Computed values

We ran DFT-PBEsol on Sn7STe6 [R-3m] and found that its unit-cell volume (hexagonal axes, Z = 3) is 1255 Å³.